Simulation summary

crystal  symmetry  case  theory  result
O₄SeSiTb₂  Pbcm  at 600 K  r²SCAN  cubic forces at classical thermal displacements percent of harmonic 20; four phonon percent of heat carrying phonons scattering 9; tunnelling percent of conductivity 23
B₁₂H₁₂K₂  Fm-3  at 300 K  r²SCAN  cubic forces at classical thermal displacements percent of harmonic 16
MgP₂  P4₃2₁2  at 300 K  r²SCAN  cubic forces at classical thermal displacements percent of harmonic 19; four phonon percent of heat carrying phonons scattering 7; tunnelling percent of conductivity 2
orthorhombic FeO₃Y  -  at 300 K  r²SCAN+U  cubic forces at classical thermal displacements percent of harmonic 14; four phonon percent of heat carrying phonons scattering 8; tunnelling percent of conductivity 10
Cu₃Gd₃Sb₄  I-43d  at 300 K  r²SCAN  cubic forces at classical thermal displacements percent of harmonic 17; four phonon percent of heat carrying phonons scattering 4; tunnelling percent of conductivity 9
AlCrGa₂S₆  C2/c  at 300 K  r²SCAN  cubic forces at classical thermal displacements percent of harmonic 17; four phonon percent of heat carrying phonons scattering 10; tunnelling percent of conductivity 5
Ba2Zn2P2O  C2/m  at 300 K  r²SCAN  cubic forces at classical thermal displacements percent of harmonic 22; four phonon percent of heat carrying phonons scattering 7; tunnelling percent of conductivity 5
Ba₂MnSe₅Zr  Cmc2₁  at 300 K  r²SCAN+rVV10  cubic forces at classical thermal displacements percent of harmonic 20; four phonon percent of heat carrying phonons scattering 9; tunnelling percent of conductivity 14